DFT results

marcasite-type RuAs2 (Pnnm), electrons by r2SCAN + spin-orbit coupling (remark: The undoped crystal's own electrons and holes change the coefficient by 10 μV/K or more up to 10¹⁸ per cm³ at 600 K and up to 10¹⁹ at 900 K, and the second set's often at heavier doping and lower temperature too. Those values hang on the gap, and on giving electrons and holes the same relaxation time. r2SCAN usually makes a gap too narrow. HSE06 gives these bands a gap of 0.97 eV) -> max. power factor/τ (T = 300 K) 9.5 ×10¹⁰ W/(m K² s), max. power factor/τ (T = 600 K) 33 ×10¹⁰ W/(m K² s), max. power factor/τ (T = 900 K) 70 ×10¹⁰ W/(m K² s)
ErNbO4 (C2/c), electrons by r2SCAN + spin-orbit coupling -> max. power factor/τ (T = 300 K) 18 ×10¹⁰ W/(m K² s), max. power factor/τ (T = 600 K) 36 ×10¹⁰ W/(m K² s), max. power factor/τ (T = 900 K) 41 ×10¹⁰ W/(m K² s)
SrAu2P4 (Fddd), electrons by HSE06 + spin-orbit coupling -> (PF/τ)_max (300 K, abs(S) ≥ 100 μV/K) 17 ×10¹⁰ W/(m K² s)
delafossite LuAgO2, holes by r2SCAN + spin-orbit coupling -> max. power factor/τ (T = 300 K) 30 ×10¹⁰ W/(m K² s), max. power factor/τ (T = 600 K) 62 ×10¹⁰ W/(m K² s), max. power factor/τ (T = 900 K) 79 ×10¹⁰ W/(m K² s)
BiSeI (Pnma), electrons by r2SCAN + spin-orbit coupling (remark: The undoped crystal's own electrons and holes change the coefficient by 10 μV/K or more up to 10¹⁸ per cm³ at 900 K, and the second set's often at heavier doping and lower temperature too. Those values hang on the gap, and on giving electrons and holes the same relaxation time. r2SCAN usually makes a gap too narrow. HSE06 gives these bands a gap of 1.39 eV) -> max. power factor/τ (T = 300 K) 12 ×10¹⁰ W/(m K² s), max. power factor/τ (T = 600 K) 19 ×10¹⁰ W/(m K² s), max. power factor/τ (T = 900 K) 24 ×10¹⁰ W/(m K² s)
NaTbS2 (R-3m), holes by r2SCAN + spin-orbit coupling -> max. power factor/τ (T = 300 K) 14 ×10¹⁰ W/(m K² s), max. power factor/τ (T = 600 K) 39 ×10¹⁰ W/(m K² s), max. power factor/τ (T = 900 K) 61 ×10¹⁰ W/(m K² s)
In2O(PO4) (P-1), holes by HSE06 + spin-orbit coupling -> max. power factor/τ (T = 300 K) 11 ×10¹⁰ W/(m K² s), max. power factor/τ (T = 600 K) 17 ×10¹⁰ W/(m K² s), max. power factor/τ (T = 900 K) 19 ×10¹⁰ W/(m K² s)
C3H12NNaO8P2 (P-1), holes by HSE06 + spin-orbit coupling (remark: The holes are so heavy that they may hop rather than move in bands, which the calculation assumes) -> max. power factor/τ (T = 300 K) 2.7 ×10¹⁰ W/(m K² s), max. power factor/τ (T = 600 K) 1.9 ×10¹⁰ W/(m K² s), max. power factor/τ (T = 900 K) 1.5 ×10¹⁰ W/(m K² s)